Simulation summary

Q: What does r2SCAN meta-GGA give for ErCuSn (No. 194)?
A: The bulk modulus is 84 GPa.